Q: What does DFT-PBEsol give for FeAl2O4 [Fd-3m]?
A: The conventional cell volume (Z = 8) is 537.6 Å³.

Task: estimate the DFT-PBE result for CaI2 [P-3m1].
Answer: conventional cell volume (3 atoms) 140.7 Å³

Q: What does DFT-r2SCAN give for Fe5Co4Ga [P6_3/mmc]?
A: The conventional cell volume (20 atoms) is 241.2 Å³.

Q: What does r2SCAN+rVV10 give for RhPt3Sb8 [P2/m]?
A: The conventional cell volume (12 atoms) is 278.3 Å³ and the volume per atom is 23.19 Å³.

Task: estimate the DFT-r2SCAN result for NaWO2N [P4mm].
Answer: conventional cell volume 62.70 Å³ and number of formula units Z 1

Q: What does DFT-r2SCAN give for Li3In2Se4F [P-421m]?
A: The conventional cell volume (80 atoms) is 1819 Å³.

Task: estimate the DFT-r2SCAN result for Rh3ZnAl2 [P-3m1].
Answer: conventional cell volume 79.14 Å³, number of atoms in the cell 6 and volume per atom 13.19 Å³

Task: estimate the r2SCAN-L result for ZnZrIrNi [F-43m].
Answer: conventional cell volume 243.3 Å³, number of formula units Z 4 and volume per atom 15.20 Å³

Q: What does DFT-PBEsol give for Cs2CaMn2Te4 [C2/m] (remark: not the ground state)?
A: The conventional cell volume (Z = 2) is 636.3 Å³.

Task: estimate the PET-OMat-S (machine-learned potential) result for Sr2AlTaO6 [C2/m].
Answer: conventional cell volume (Z = 2) 242.9 Å³

Q: What does r2SCAN+rVV10 give for Rb2UO2Se2 [C2/m]?
A: The conventional cell volume is 368.6 Å³ and the number of atoms in the cell is 14.

Task: estimate the PBE+U result for RbK7Co2O6 [C2/m].
Answer: conventional cell volume 705.6 Å³ and number of formula units Z 2

Task: estimate the Hartree-Fock+SOC result for Sn3N4 [Pnma].
Answer: conventional cell volume 359.2 Å³, number of formula units Z 4 and volume per atom 12.83 Å³

Task: estimate the optB86b-vdW+U result for half-Heusler DyPdBi (remark: not the ground state).
Answer: conventional cell volume 300.5 Å³ and number of atoms in the cell 12

Q: What does DFT-r2SCAN give for HfTi3O8 [Immm]?
A: The conventional cell volume is 262.5 Å³ and the number of formula units Z is 2.

Task: estimate the DFT-r2SCAN result for Hf2ReAl [Fm-3m].
Answer: conventional cell volume 288.3 Å³ and number of atoms in the cell 16

Task: estimate the DFT (LDA) result for YScAs2 [R-3m].
Answer: conventional cell volume (hexagonal axes) 253.3 Å³ and number of atoms in the cell 12

Q: What does r2SCAN+rVV10 give for RbKBr2 [Fm-3m]?
A: The conventional cell volume is 515.8 Å³ and the number of formula units Z is 4.

Q: What does MACE-MPA-0 (machine-learned potential) give for Cu2GeHfO4 [P-3m1]?
A: The conventional cell volume is 105.5 Å³ and the number of atoms in the cell is 8.

Task: estimate the HSE06+D3 result for CaCdIn(OH)S3 [R-3m].
Answer: conventional cell volume (hexagonal axes) 845.3 Å³, number of formula units Z 6 and volume per atom 17.61 Å³

Q: What does DFT-r2SCAN give for InGa3Sb4 [Cm]?
A: The conventional cell volume is 486.0 Å³ and the number of formula units Z is 2.

Task: estimate the HSE06+D3 result for HgSbS2Br [C2/m].
Answer: conventional cell volume (20 atoms) 483.0 Å³ and volume per atom 24.15 Å³

Q: What does DFT-r2SCAN give for Ca3La2N4 [Cm]?
A: The conventional cell volume (Z = 4) is 694.4 Å³.

Q: What does DFT-r2SCAN give for Ti2W3CuC4 [P-6m2]?
A: The conventional cell volume is 111.3 Å³ and the number of atoms in the cell is 10.